Q: What does HSE06+D3(BJ) give for MoVS3Te (P3m1)?
A: The cell volume V is 107.9 Å³ and the number of atoms in the cell is 6.

Q: What does r2SCAN+SOC give for ordered ZnGeP₁.₅Sb₀.₅ (C2)?
A: The volume of the unit cell (16 atoms) is 348.8 Å³.

Q: What does DFT (r2SCAN) give for Sr4CuIn3 (Pmm2)?
A: The volume of the conventional unit cell is 275.5 Å³, the number of atoms in the cell is 8 and the volume per atom is 34.44 Å³.

Task: estimate the DFT (r2SCAN) result for Mg8Rh (I4/mmm).
Answer: cell volume V 362.7 Å³ and number of formula units Z 2

Q: What does DFT (r2SCAN) give for Ta5 W2 (R3̄m)?
A: The unit cell volume (hexagonal axes) is 364.1 Å³ and the number of formula units Z is 3.

Q: What does DFT (r2SCAN) give for C1 Ge5 (P2₁) (remark: doubtful: it relaxed to a cell whose proportions differ from the given one's by over 8%)?
A: The unit cell volume (Z = 2) is 207.3 Å³.

Q: What does rVV10 give for In3Ga3Se4Te2 (Cm)?
A: The cell volume is 724.7 Å³ and the number of formula units Z is 2.

Task: estimate the DFT (r2SCAN) result for Ba1 Ca11 F12 O12 (P1).
Answer: volume of the unit cell (Z = 1) 487.4 Å³ and volume per atom 13.54 Å³

Task: estimate the DFT (PBEsol) result for Ba1 Ca1 Si1 (Pnma).
Answer: conventional cell volume 380.1 Å³ and number of formula units Z 4

Q: What does PET-OMat-S (machine-learned potential) give for rutile vanadium dioxide (P4₂/mnm)?
A: The cell volume is 61.83 Å³ and the number of atoms in the cell is 6.

Q: What does DFT (r2SCAN) give for Cl6 Mg1 Sr1 Tl2 (R3̄)?
A: The conventional cell volume (hexagonal axes) is 865.8 Å³ and the number of formula units Z is 3.

Q: What does PET-OMat-S (machine-learned potential) give for Pb1 S1 Sn1 Te1 (Pmmn)?
A: The unit cell volume (8 atoms) is 240.1 Å³ and the volume per atom is 30.01 Å³.

Task: estimate the r2SCAN+SOC result for Ge1 Ru1 Si1 (P4/nmm).
Answer: unit cell volume 90.87 Å³ and number of formula units Z 2

Task: estimate the DFT (PBEsol) result for Ni1 Pt2 Zn1 (P4/mmm).
Answer: conventional cell volume 53.44 Å³ and number of atoms in the cell 4

Q: What does DFT (r2SCAN) give for As1 Nb1 Tc2 (Fm3̄m)?
A: The cell volume V (16 atoms) is 237.9 Å³.

Q: What does DFT (PBEsol) give for tungsten trisulfide (WS₃) (P4/ncc)?
A: The unit cell volume (Z = 4) is 383.5 Å³.

Task: estimate the MS-B86bl result for BeCd2ZnTe4 (I-4).
Answer: unit cell volume 482.7 Å³, number of atoms in the cell 16 and volume per atom 30.17 Å³

Q: What does r2SCAN+rVV10 give for lithium aluminum selenide (LiAlSe₂) (Pna2₁)?
A: The volume of the conventional unit cell (Z = 4) is 367.4 Å³ and the volume per atom is 22.96 Å³.

Task: estimate the DFT (r2SCAN) result for Al3 La2 Rh1 Si2 Y1 (Amm2).
Answer: unit cell volume 382.3 Å³ and number of formula units Z 2

Task: estimate the SOGGA result for Cs1 In1 Se2 (C2/c).
Answer: volume of the conventional unit cell (Z = 4) 575.0 Å³

Task: estimate the DFT (r2SCAN) result for Co3 Ge4 Zr2 (Cmce).
Answer: cell volume 521.3 Å³ and number of atoms in the cell 36

Q: What does optB86b-vdW give for MoI2F6 (Fmmm)?
A: The volume of the unit cell is 730.4 Å³, the number of formula units Z is 4 and the volume per atom is 20.29 Å³.

Task: estimate the DFT (r2SCAN) result for Cu1 Ga1 La1 O5 Sr1 (Cc).
Answer: conventional cell volume (Z = 4) 489.6 Å³

Q: What does DFT (r2SCAN) give for Os4 Rh5 (I4/mmm)?
A: The volume of the conventional unit cell is 249.7 Å³ and the number of formula units Z is 2.

Q: What does HSE06+D3 give for Al1 Br1 Se1 (Pnnm)?
A: The unit cell volume (Z = 4) is 328.7 Å³ and the volume per atom is 27.39 Å³.

Q: What does DFT (r2SCAN) give for Ag1 O1 Rb5 S1 Te1 (P4mm)?
A: The conventional cell volume (Z = 1) is 364.4 Å³.

Task: estimate the DFT (PBE) result for Cs1 F6 Ti1 Tl1 (P3m1).
Answer: conventional cell volume 186.5 Å³ and number of formula units Z 1

Q: What does r2SCAN+rVV10 give for Zr2Se3 (C2/m)?
A: The unit cell volume is 457.6 Å³, the number of atoms in the cell is 20 and the volume per atom is 22.88 Å³.

Task: estimate the DFT (r2SCAN) result for Co3 Cu5 (P4mm).
Answer: unit cell volume (8 atoms) 90.67 Å³ and volume per atom 11.33 Å³

Q: What does PBEsol+D3(BJ) give for Na1 Sb2 (Fd3̄m)?
A: The conventional cell volume is 671.0 Å³ and the number of formula units Z is 8.

Task: estimate the r2SCAN+rVV10 result for Ge1 In1 S4 Sb1 (R3m).
Answer: volume of the conventional unit cell (hexagonal axes, Z = 3) 466.2 Å³ and volume per atom 22.20 Å³

Task: estimate the PET-MAD-S 1.6 (machine-learned potential) result for Ca1 Cd1 F4 (Cmmm).
Answer: unit cell volume (Z = 2) 186.5 Å³